Calculated properties

| formula | symmetry | case | theory | remark | result |
|---|---|---|---|---|---|
| La2Rh3Ge | R-3m | - | DFT (r2SCAN) | - | field gradient Vzz (La) 10.0 ×10²¹ V/m²; field gradient's asymmetry (La) 0.00; quadrupole coupling size (La) 49.9 MHz; highest NQR line (La) 10.7 MHz; field gradient Vzz (Rh) 9.67 ×10²¹ V/m²; field gradient's asymmetry (Rh) 0.49 |
| CsBa2Ta3O10 | P4/mmm | Ti replacing Ta (Ti_Ta), site 1d at 0.5 0.5 0.5 | hybrid DFT (HSE06) | further charges may be stable | transition level above valence band (0/-1) 0.78 eV; transition level below conduction band (0/-1) 2.60 eV |